Simulation summary

stannite Ag2ZnSnS4 / r2SCAN / pressure shift rate of the highest-frequency vibrational mode 6.8 cm-1/GPa / Grüneisen parameter γi of the highest-wavenumber mode 1.24 / minimum Grüneisen coefficient of vibrational modes with wavenumbers of at least 50 cm-1 -0.5 / bulk modulus of elasticity 62 GPa
CaPd2P2 in I4/mmm / r2SCAN / pressure shift rate of the highest-frequency vibrational mode 9.2 cm-1/GPa / Grüneisen parameter γi of the highest-wavenumber mode 2.44 / minimum Grüneisen coefficient of vibrational modes with wavenumbers of at least 50 cm-1 1.64 / bulk modulus of elasticity 121 GPa
InSbTe2 in R3m / r2SCAN+rVV10 / pressure shift rate of the highest-frequency vibrational mode 1.8 cm-1/GPa / Grüneisen parameter γi of the highest-wavenumber mode 0.30 / minimum Grüneisen coefficient of vibrational modes with wavenumbers of at least 50 cm-1 -4.2 / bulk modulus of elasticity 25 GPa
Sr3Gd4O9 in R3 / r2SCAN / pressure shift rate of the highest-frequency vibrational mode 6.6 cm-1/GPa / Grüneisen parameter γi of the highest-wavenumber mode 1.18 / minimum Grüneisen coefficient of vibrational modes with wavenumbers of at least 50 cm-1 0.89 / bulk modulus of elasticity 113 GPa
Cs3Bi2 in C2/c / r2SCAN+rVV10 / pressure shift rate of the highest-frequency vibrational mode 6.1 cm-1/GPa / Grüneisen parameter γi of the highest-wavenumber mode 0.60 / minimum Grüneisen coefficient of vibrational modes with wavenumbers of at least 50 cm-1 0.6 / bulk modulus of elasticity 12 GPa
Rb3TiF7 in P4/mbm / r2SCAN / pressure shift rate of the highest-frequency vibrational mode 7.3 cm-1/GPa / Grüneisen parameter γi of the highest-wavenumber mode 0.33 / minimum Grüneisen coefficient of vibrational modes with wavenumbers of at least 50 cm-1 0.18 / bulk modulus of elasticity 29 GPa
Pt3Si in C2/m / r2SCAN / pressure shift rate of the highest-frequency vibrational mode 2.2 cm-1/GPa / Grüneisen parameter γi of the highest-wavenumber mode 1.23 / minimum Grüneisen coefficient of vibrational modes with wavenumbers of at least 50 cm-1 0.2 / bulk modulus of elasticity 216 GPa
KF·2H2O in Pmc2_1 / r2SCAN+rVV10 / pressure shift rate of the highest-frequency vibrational mode 4.6 cm-1/GPa / Grüneisen parameter γi of the highest-wavenumber mode 0.03 / minimum Grüneisen coefficient of vibrational modes with wavenumbers of at least 50 cm-1 -1.1 / bulk modulus of elasticity 26 GPa
monoclinic LuNiO3 / r2SCAN+U / pressure shift rate of the highest-frequency vibrational mode 5.8 cm-1/GPa / Grüneisen parameter γi of the highest-wavenumber mode 1.93 / minimum Grüneisen coefficient of vibrational modes with wavenumbers of at least 50 cm-1 0.85 / bulk modulus of elasticity 201 GPa
Cu2HgGeSeS3 in Cm / r2SCAN / pressure shift rate of the highest-frequency vibrational mode 7.9 cm-1/GPa / Grüneisen parameter γi of the highest-wavenumber mode 1.59 / minimum Grüneisen coefficient of vibrational modes with wavenumbers of at least 50 cm-1 0.6 / bulk modulus of elasticity 73 GPa
alpha-Ta2C / r2SCAN / pressure shift rate of the highest-frequency vibrational mode 3.0 cm-1/GPa / Grüneisen parameter γi of the highest-wavenumber mode 1.25 / minimum Grüneisen coefficient of vibrational modes with wavenumbers of at least 50 cm-1 1.25 / bulk modulus of elasticity 273 GPa
C8H16Au2N8Zn in C2/m / r2SCAN+rVV10 / pressure shift rate of the highest-frequency vibrational mode 2.6 cm-1/GPa / Grüneisen parameter γi of the highest-wavenumber mode 0.01 / minimum Grüneisen coefficient of vibrational modes with wavenumbers of at least 50 cm-1 -0.21 / bulk modulus of elasticity 13 GPa
NdHO in P4/nmm / r2SCAN / pressure shift rate of the highest-frequency vibrational mode 10.1 cm-1/GPa / Grüneisen parameter γi of the highest-wavenumber mode 1.05 / minimum Grüneisen coefficient of vibrational modes with wavenumbers of at least 50 cm-1 0.75 / bulk modulus of elasticity 113 GPa
D8m W5Si3 / r2SCAN / pressure shift rate of the highest-frequency vibrational mode 3.3 cm-1/GPa / Grüneisen parameter γi of the highest-wavenumber mode 2.01 / minimum Grüneisen coefficient of vibrational modes with wavenumbers of at least 50 cm-1 1.47 / bulk modulus of elasticity 287 GPa
Hg2SnSe4 in I-4 / r2SCAN+rVV10 / pressure shift rate of the highest-frequency vibrational mode 4.8 cm-1/GPa / Grüneisen parameter γi of the highest-wavenumber mode 0.71 / minimum Grüneisen coefficient of vibrational modes with wavenumbers of at least 50 cm-1 0.3 / bulk modulus of elasticity 35 GPa
Ti6CN2 in P4_2/mnm / r2SCAN / pressure shift rate of the highest-frequency vibrational mode 4.4 cm-1/GPa / Grüneisen parameter γi of the highest-wavenumber mode 1.34 / minimum Grüneisen coefficient of vibrational modes with wavenumbers of at least 50 cm-1 -1.0 / bulk modulus of elasticity 209 GPa